Simulation summary

hodgkinsonite (Zn2MnSiO4(OH)2) by r²SCAN+U → magnetic moment per atom 0.00 Bohr magnetons per atom